[DFT (r2SCAN)] C₃Ti₂Zr (#164): B0 = 247 GPa
[DFT (r2SCAN)] LiO₂Tb (#62): B0 = 127 GPa
[r2SCAN+rVV10] AuCs₈In₅Tl₆ (#148): B0 = 13 GPa
[r2SCAN, Reuss's bound, as under hydrostatic pressure] Be4Si2O7(OH)2 (Cmc21): B0 = 73 GPa [expt.: bulk modulus = 70 GPa (bertrandite, single crystal, isothermal, static compression)]
[DFT (r2SCAN)] barium ruthenium trioxide (#31): B0 = 79 GPa
[SevenNet-0 (machine-learned potential)] Nb₂NiV (#40): B0 = 192 GPa
[PET-MAD-S 1.6 (machine-learned potential)] ordered Mg₀.₇₅Zn₀.₂₅Se (#215): B0 = 51 GPa
[r2SCAN+rVV10] Bi₂MnO₁₄Se₂Te (#163): B0 = 59 GPa
[r2SCAN+rVV10] Pb₃SnTe₄ (#123): B0 = 45 GPa
[PET-OMAD-S+D3(BJ) (machine-learned potential)] Al₂Ga₃InN₆ (#21): B0 = 184 GPa
[DFT (r2SCAN)] La2CoRhN (P4/mmm): B0 = 109 GPa
[DFT (r2SCAN)] Au₂BaMg₃ (#191): B0 = 51 GPa
[r2SCAN+U] FeGe₂O₄ (#74): B0 = 139 GPa
[DFT (r2SCAN)] Pd2B (Pa-3): B0 = 211 GPa
[DFT (r2SCAN)] Ga₃Mg₂Ni₂ (#12): B0 = 94 GPa
[DFT (r2SCAN)] half-Heusler AsIrZr: B0 = 170 GPa
[DFT (r2SCAN)] Ca₂NbO₆Pd (#11): B0 = 158 GPa
[DFT (r2SCAN)] Ge₃Sr₇ (#186): B0 = 23 GPa
[DFT (r2SCAN)] scandium(III) molybdate (#60): B0 = 33 GPa
[DFT (r2SCAN)] CHfTa₂ (#166): B0 = 199 GPa
[DFT (PBEsol)] In₂TiZn (#123) (remark: doubtful: differences from other cells or methods may come from unequal k-meshes, smearings or other settings): B0 = 96 GPa
[DFT (r2SCAN)] BiSbTi₂Zr₂ (#107): B0 = 113 GPa
[r2SCAN0] karrooite (MgTi2O5) (Cmcm): B0 = 193 GPa [expt.: bulk modulus = 165 GPa (karrooite, pseudobrookite type, ordered cations, isothermal, K' fixed at 4, high-pressure X-ray diffraction)]
[DFT (r2SCAN)] HfO₄Pt (#31): B0 = 224 GPa